First-principles data

Q: What does r2SCAN+rVV10 give for Gd2SiI2 (P-3m1)?
A: The n-type DOS effective mass is 1.2 m₀, the NC (300 K) is 3.2e+19 cm⁻³, the CB1–CB2 separation within the CBM spin channel is 0.00 eV, the effective hole mass is 1.3 m₀, the valence-band density-of-states effective mass is 2.0 m₀ and the valence-band effective DOS at room temperature is 7.1e+19 cm⁻³.